First-principles data

Within HSE, LiZn2GaPb (I-4m2, no. 119) is found to have a formation enthalpy of 0.06 eV atom⁻¹.
Within r²SCAN+rVV10, ordered Sn0.5Ge0.5Se (Pmc21, no. 26) is found to have a formation enthalpy of -0.34 eV atom⁻¹.